Simulation summary

r2SCAN run on Pd2V3TeS6 [P-62m, no. 189] finished: calculated band gap = 0.00 eV
HSE06 run on Al5P2AsBi2 [C2, no. 5] finished: calculated band gap = 1.58 eV
PBEsol run on InAl3N2P2 [P3m1, no. 156] finished: calculated band gap = 0.00 eV
r²SCAN+U run on Na3MgMn2O6 [P1, no. 1] finished: calculated band gap = 1.14 eV
r²SCAN+U run on Sr5Fe3W2O15 [I4/m] finished: calculated band gap = 0.00 eV
HSE06 run on C16H22STi [P-1, no. 2] finished: calculated band gap = 3.59 eV
HSE06 run on LaRhBiO6 [P312, no. 149] (remark: doubtful) finished: calculated band gap = 0.44 eV
TPSSh run on BaSr3SeTe3 [Amm2, no. 38], (010) biaxial strain, ε = -1% finished: calculated band gap = 2.28 eV
HSE06 run on K2HoWO4(PO4) [Ibca] (remark: 4f levels left out) finished: calculated band gap = 6.20 eV
HSE06 run on KSrNb2O6 [P4/mmm] finished: calculated band gap = 0.00 eV
PBEsol+DMFT run on YNiAl2 [P4/mmm, no. 123] finished: calculated band gap = 0.00 eV
HISS run on Fe6Ga2B [P-62m, no. 189] finished: calculated band gap = 0.00 eV
MS2 run on VNi [P4/nmm] finished: calculated band gap = 0.00 eV
HSE03 run on SnGe5C2 [Cmm2, no. 35] finished: calculated band gap = 0.00 eV
r2SCAN run on Cd6MgZnS6Se2 [Fmm2] finished: calculated band gap = 1.61 eV
HSE06 run on Ga2BP3N8 [R3, no. 146] finished: calculated band gap = 5.16 eV
HSE06 run on CaCd4Te5 [I-4m2, no. 119] finished: calculated band gap = 1.86 eV
r2SCAN run on Y2BiSe [P63/mmc, no. 194] finished: calculated band gap = 0.00 eV
r2SCAN run on AlNb2Mo [Immm] finished: calculated band gap = 0.00 eV
HSE06 run on Sn0.25Pb0.75O [P4/nmm, no. 129], random alloy finished: calculated band gap = 1.24 eV
HSE06 run on MgTi2C [R-3m] finished: calculated band gap = 0.00 eV
PBEsol run on In5BN5P [Cm, no. 8] finished: calculated band gap = 0.00 eV
HSE06 run on Li2TlReCl8 [P-1] finished: calculated band gap = 0.77 eV
r2SCAN run on SrCaAgSb [F-43m, no. 216] finished: calculated band gap = 0.16 eV
HSE06 run on VAu3 [Pm-3m] finished: calculated band gap = 0.00 eV
HSE06 run on CsTlTcBr6 [C2, no. 5] finished: calculated band gap = 2.31 eV
PBEsol run on ZrGaCd2 [I4/mmm, no. 139], at the lattice parameters of ZrGaTl2 finished: calculated band gap = 0.00 eV
DD-r²SCANH with spin-orbit coupling run on Sr2PbTiO6 [P21/c, no. 14] finished: calculated band gap = 3.74 eV
r²SCAN+rVV10 run on C14H20N2O3 [C2] finished: calculated band gap = 4.05 eV
HSE06+D3(BJ) run on HfSn2S5Se [Cm, no. 8], [001] axis strained uniaxially by -1.5% finished: calculated band gap = 1.35 eV
r²SCAN+rVV10 run on CsC4O3SF9 [P21, no. 4] finished: calculated band gap = 6.29 eV
HSE06 run on RbKCoBr4 [P21/m, no. 11] finished: calculated band gap = 4.24 eV